compound  symmetry  theory  result
InAlSe3  Cc  DFT-r2SCAN  unit cell volume (20 atoms) 548.4 Å³
Pb3Ta2Nb2O13  Cm  DFT-r2SCAN  unit cell volume 596.0 Å³; number of atoms in the cell 40
InAu2Sb  R-3m  optB86b-vdW  unit cell volume (hexagonal axes) 275.3 Å³; number of atoms in the cell 12; volume per atom 22.95 Å³
Cd4Mg2STe5  P3m1  DFT-r2SCAN  unit cell volume (12 atoms) 394.7 Å³
Mg2Zn2STe3  Pmm2  DFT-r2SCAN  unit cell volume 226.9 Å³; number of atoms in the cell 8
GeScSb3Te7  P3m1  rev-vdW-DF2  unit cell volume 373.4 Å³; number of formula units Z 1
LaTaIr  P4/nmm  DFT-r2SCAN  unit cell volume 142.6 Å³; number of formula units Z 2
Li4HgGe2O7  Cc  DFT-r2SCAN  unit cell volume 640.1 Å³; number of formula units Z 4